Simulation summary

With r2SCAN meta-GGA, we obtain for Hf$_{2}$CuGa (Amm2) a formation energy of -0.35 eV/atom.

With HSE06 hybrid DFT, we obtain for SrSn$_{4}$Te$_{5}$ (I4) a computed least direct gap of 1.00 eV.

Calculations on a substitutional Cl impurity at the S site (ClS) in Cs$_{2}$Ni$_{3}$S$_{4}$ (P6$_{3}$/mmc) (site 4e, (x, y, z) = (0, 0, 0.15), μ limit with the lowest defect E$_{form}$) with r2SCAN+rVV10 with HSE06 band edges (remark: further charges may be stable) yield a formation energy with Fermi level in mid gap of 1.98 eV.

Calculations on La$_{3}$RhPdPtSn$_{3}$ (P$\bar{6}$) with r2SCAN meta-GGA yield a states at the Fermi level of 0.31 per eV per atom.

With r2SCAN meta-GGA, we obtain for ruthenium monosilicide (C2/m) an elastic constant (C46) of 19.9 GPa.

Calculations on Ge2Mo2N5 (R3m) with r2SCAN meta-GGA yield a volume of 11.2 Å³/atom.

With r2SCAN+U shifted to the HSE06 gap, we obtain for BaHoCo$_{4}$O$_{7}$ (Cmc2$_{1}$) a refractive index at long wavelengths of 2.06, an electronic permittivity of 4.24, a refractive index at 589 nm of 2.26, a birefringence at long wavelengths of 0.046, a birefringence at 589 nm of 0.058 and an onset of direct absorption at 1 per μm of 2.18 eV.

With r2SCAN+rVV10, we obtain for a-Zr$_{0.67}$Ti$_{0.21}$Hf$_{0.12}$O$_{2}$ (remark: a learned potential made the glass) a density of 5.66 g/cm³.

Calculations on niobium(II) oxide (Pm$\bar{3}$m) with r2SCAN meta-GGA yield a phonon energy below which half of the resistivity at 77 K lies of 20 meV.

With r2SCAN meta-GGA, we obtain for Rb$_{2}$BaMgF$_{6}$ (P2$_{1}$/c) a quadrupole coupling size (Ba) of 14.4 MHz, a highest NQR line (Ba) of 7.84 MHz, a field gradient Vzz (Mg) of 0.065 ×10²¹ V/m², a field gradient's asymmetry (Mg) of 0.86, a quadrupole coupling size (Mg) of 0.311 MHz and a highest NQR line (Mg) of 0.084 MHz.

With r2SCAN+rVV10 shifted to the HSE06 gap, we obtain for Ba$_{3}$Sr$_{3}$Sb$_{2}$As$_{4}$ (P$\bar{6}$2m) a computed onset above band gap of 0.99 eV, an onset of direct absorption at 10 per μm of 2.07 eV and an efficiency of an ideal solar cell 0.5 μm thick by direct absorption of 10.4 %.

Calculations on BaAl$_{2}$Te$_{4}$ (Cccm) with r2SCAN + SOC yield a undoped Seebeck coefficient (a, 900 K) of -416 μV/K, a undoped Seebeck coefficient (b, 900 K) of -483 μV/K and a undoped Seebeck coefficient (c, 900 K) of -571 μV/K.

Calculations on ZrRh$_{3}$ (100)/CuAl (001) with r2SCAN+rVV10 yield a work of separation of 5.48 J/m², a shortest distance across of 2.40 Å and a contact potential of 0.766 eV.

Calculations on Pd$_{3}$Ag$_{2}$Sb$_{2}$ (R$\bar{3}$m) with r2SCAN meta-GGA yield a nearest neighbours (Pd–Sb) of 2.66 Å and a nearest neighbours (Pd–Ag) of 2.83 Å.

Measurements on Bi2O3 (P-421c) find a band gap of 2.58 eV (β, tetragonal). With r2SCAN meta-GGA, we obtain for bismuth sesquioxide (P$\bar{4}$2$_{1}$c) a computed band gap of 2.02 eV.

Calculations on a neutral missing Mo atom (VMo) in MoPd$_{5}$ (Cmmm) (36-atom simulation cell, Mo-rich chemical potentials) with PET-OMat-S (machine-learned potential) yield a formation energy of 1.14 eV.

With DFT-LDA, we obtain for CaMgC$_{3}$ (Pmn2$_{1}$) (remark: doubtful: the cell isn't fully relaxed) a volume of 14.1 Å³/atom.

Calculations on CaCuN (P4/mmm) with r2SCAN+rVV10 yield a formation energy of -0.60 eV/atom.

Calculations on the (011) facet of FeB$_{2}$O$_{4}$ (P$\bar{1}$) (B termination above 2 O) with r2SCAN+U yield an empty surface states below conduction bottom of 0.12 eV and a tensile surface stress averaged over directions of 1.3 N/m.

Calculations on a substitutional Li impurity at the Sr site (LiSr) in strontium dihydroxide (Pnma) with DD-RSH-CAM (remark: further charges may be stable) yield a transition level above valence band (0/-1) of 3.04 eV and a transition level below conduction band (0/-1) of 5.52 eV.

With r2SCAN meta-GGA, we obtain for the W_Zn–Zn_W double antisite in ZnWN$_{2}$ (P6$_{3}$mc) (charge: 0) an energy to exchange two nearby atoms of 6.21 eV.

With r2SCAN meta-GGA, we obtain for Zr$_{2}$O (P312) an elongation of the equilibrium shape of 1, a flatness of the equilibrium shape of 1.06, a share of the equilibrium shape on its main form of face of 39.8 %, a mean surface energy of the equilibrium shape of 1.76 J/m², a formation energy of a 5 nm particle of -1.733 eV per atom and a sphericity of the equilibrium shape of 0.94.

With r2SCAN meta-GGA, we obtain for La3GaSn2 (Pnma) a states at Fermi level with spin-orbit coupling of 0.49 per eV per atom.

Calculations on Sn$_{3}$P$_{4}$ (C2/m) with r2SCAN meta-GGA yield a resistivity times mean free path along worst axis of 99.6 ×10⁻¹⁶ Ω m².